Simulation summary

Task: estimate the r²SCAN result for cubic YRh7 (Fm-3m).
Answer: Bader volume averaged over Y sites 11.6 Å3 and Bader volume averaged over Rh sites 15.2 Å3